Calculated properties

Formula  Space group  Functional  Remark  Result
KAgInF6  C2, monoclinic  r²SCAN  -  magnetic moment 1.00 μB/formula unit
TiFeIr6  P-6m2, hexagonal  DFT-LDA  not the ground state  magnetic moment per formula unit 2.03 μB
wurtzite ZnS  P63mc  r²SCAN  -  total magnetic moment 0.00 μB per formula unit
CaNdAlO4  I4mm, tetragonal  r²SCAN  4f moments left out  net magnetic moment 0.00 μB/formula unit
RbHf7Nb2N10  R-3m, rhombohedral  r²SCAN  -  magnetic moment 0.00 μB per formula unit
Sr3Al2Si3O12  Ia-3d, cubic  r²SCAN  -  magnetic moment 0.00 μB/formula unit
TiNb2Mo2Tc2  I4/mmm, tetragonal  r²SCAN  -  net moment 0.00 μB/formula unit
Zr6Fe5Co  Immm, orthorhombic  r²SCAN  -  net moment per formula unit 0.00 μB
In2AsP3O12  P6_3, hexagonal  PBE0  -  total magnetic moment 0.00 μB/formula unit
YGa3(BO3)3(OH)3  R3  r²SCAN  -  magnetic moment 0.00 μB per formula unit
CoAu2Cu  C2/m  revPBE  another spin order may be lower  net magnetic moment 1.73 μB/formula unit
SrCaN  R3m  r²SCAN  -  total spin moment 0.00 μB per formula unit
LaY3O6  Ia-3, cubic  r²SCAN  -  total magnetic moment per formula unit 0.00 μ_B
AuGa15As15I  Cm, monoclinic  r2SCANh  -  magnetic moment per formula unit 0.00 μB
MgHg  Pm-3m  r²SCAN  -  total spin moment per formula unit 0.00 μB
ScNbSn  P4/nmm, tetragonal  r²SCAN  -  net moment per formula unit 0.54 μB